Simulation summary

## orthorhombic Rb2GeAs2 (space group Ibam)
DFT (PBE) results
unit cell volume: 698.4 Å³
number of atoms in the cell: 20

## B2 MgLa (space group Pm-3m)
WC results
unit cell volume (2 atoms): 60.08 Å³

## A15 V3Ge
AM05 results
unit cell volume (Z = 2): 105.1 Å³

## triclinic VLi3Te2O9 (space group P-1)
r²SCAN+U results
unit cell volume (Z = 2): 374.7 Å³
volume per atom: 12.49 Å³

## tetragonal ZnPd2Mg (space group P4/mmm)
r2SCAN meta-GGA results
unit cell volume: 59.12 Å³
number of atoms in the cell: 4

## orthorhombic GaIn2Ru6Hf3 (space group Immm)
MACE-MPA-0 (machine-learned potential) results
unit cell volume: 392.6 Å³
number of atoms in the cell: 24

## cubic Ni3Li2F8 (space group P4332)
r²SCAN+U results
unit cell volume: 584.0 Å³
number of formula units Z: 4
volume per atom: 11.23 Å³

## monoclinic HfCr2InCs2Se8 (space group C2/m)
r2SCAN meta-GGA results
unit cell volume: 862.4 Å³
number of formula units Z: 2

## orthorhombic AlGa3N2P2 (space group Cmm2)
DFT (PBEsol) results
unit cell volume (16 atoms): 243.6 Å³

## tetragonal SnCaS2 (space group P4/mmm)
HSEsol results
unit cell volume: 92.77 Å³
number of formula units Z: 1
volume per atom: 23.19 Å³

## scheelite holmium chromate(V)
r²SCAN+U results
unit cell volume (Z = 4): 276.5 Å³

## jeppeite (potassium hexatitanate)
vdW-DF-cx results
unit cell volume: 530.5 Å³
number of formula units Z: 2

## orthorhombic BaLi2GeSe2S2 (space group Fmm2)
r2SCAN meta-GGA results
unit cell volume: 774.4 Å³
number of atoms in the cell: 32

## orthorhombic Zn2HgSeTe2 (space group C222)
DFT (PBEsol) results
unit cell volume (12 atoms): 301.6 Å³

## tetragonal GaAuSe2 (space group I-42d)
PET-MAD-S 1.6 (machine-learned potential) results
unit cell volume: 389.2 Å³
number of atoms in the cell: 16

## tetragonal WTaTi2N2 (space group P4mm)
TM results
unit cell volume (Z = 1): 73.78 Å³
volume per atom: 12.30 Å³

## trigonal Al2AsSb (space group P3m1)
RPBE results
unit cell volume: 109.5 Å³
number of atoms in the cell: 4

## trigonal AgAcSeO6 (space group P312)
r2SCAN meta-GGA results
unit cell volume (9 atoms): 126.9 Å³

## wurtzite indium monoarsenide
PET-MAD-S 1.6 (machine-learned potential) results
unit cell volume (Z = 2): 113.7 Å³

## hexagonal GaTaTi2C2 (space group P63/mmc)
r2SCAN meta-GGA results
unit cell volume: 153.2 Å³
number of atoms in the cell: 12

## tetragonal Cu4LaBa3 (space group P4/mmm)
DFT (PBEsol) results
unit cell volume: 217.2 Å³
number of atoms in the cell: 8

## rhombohedral Sc3Sb2 (space group R-3m)
DFT (PBEsol) results
unit cell volume (hexagonal axes): 745.2 Å³
number of formula units Z: 6

## tetragonal Ni2Zr2Hf (space group P4/mbm)
r2SCAN meta-GGA results
unit cell volume (10 atoms): 175.4 Å³
volume per atom: 17.54 Å³

## rock-salt BaO (space group Fm-3m)
rigid-ion Morse (force field) results
unit cell volume (8 atoms): 166.5 Å³